First-principles data

| formula | symmetry | method | remark | result |
|---|---|---|---|---|
| YBeC | P-6m2 | r²SCAN | - | net magnetic moment 0.00 μB/formula unit |
| RbCuMnF6 | P-4m2 | r²SCAN+U | - | net moment 3.00 μB/formula unit |
| Cs2KCrCl6 | Fm-3m | r²SCAN+U+rVV10 | - | magnetic moment 0.00 μB/formula unit |
| MnFe2Pd3 | P2/m | LDA | another spin order may be lower | net moment 10.58 μB/formula unit |
| ZrNb3N6 | P21/m | r²SCAN | - | total magnetic moment 0.00 μB per formula unit |
| GeNb2Mo2S8 | Imm2 | r²SCAN+rVV10 | - | net moment per formula unit 0.00 μB |
| Zr5OsTe3 | Pnma | r²SCAN | the magnetic order is undecided | total spin moment 0.39 μB/formula unit |
| Fe3B (triiron boride) | Cmcm | GGA-PBE | - | magnetic moment 5.94 μB/formula unit |